Computed values

Within Boltzmann equation in the hybrid HSE06, YTi2O5 [Pmn21] is found to have a coherence fraction κ_C/κ_L at 300 K (HSE06, BTE) of 7.83 % and a mean relative phonon linewidth at 300 K (BTE, HSE06) of 1.96 %. Within Boltzmann equation in the hybrid HSE06, CaZrV2O8 [I-4m2] is found to have a coherence fraction κ_C/κ_L at 300 K (HSE06, BTE) of 11.67 %, a ratio of maximum to minimum directional lattice thermal conductivity at 300 K from the Boltzmann transport equation with HSE06 of 1.40, a κ_L along the lowest-κ direction at 300 K (HSE06, BTE) of 4.62 W/m·K, a mean relative phonon linewidth at 300 K (BTE, HSE06) of 2.77 % and a κ_l,avg (HSE06, T = 300 K) of 5.2 W/m·K. Within Boltzmann equation in the hybrid HSE06, SrCa2O3 [P-3m1] is found to have a coherence fraction κ_C/κ_L at 300 K (HSE06, BTE) of 3.03 %, a ratio of maximum to minimum directional lattice thermal conductivity at 300 K from the Boltzmann transport equation with HSE06 of 1.18, a κ_L along the lowest-κ direction at 300 K (HSE06, BTE) of 7.80 W/m·K, a mean relative phonon linewidth at 300 K (BTE, HSE06) of 2.19 %, an average lattice thermal conductivity at 300 K from the Boltzmann transport equation (HSE06) of 8.71 W/m·K and an average lattice thermal conductivity at 300 K for a grain size of 20 nm (HSE06) of 4.02 W/m·K. Within Boltzmann equation in the hybrid HSE06, HgGaSbTe [R3m] is found to have a coherence fraction κ_C/κ_L at 300 K (HSE06, BTE) of 2.00 %, a ratio of maximum to minimum directional lattice thermal conductivity at 300 K from the Boltzmann transport equation with HSE06 of 1.59, a κ_L along the lowest-κ direction at 300 K (HSE06, BTE) of 1.95 W/m·K, a mean relative phonon linewidth at 300 K (BTE, HSE06) of 3.00 % and a κ_l,avg (HSE06, T = 300 K) of 2.7 W/m·K.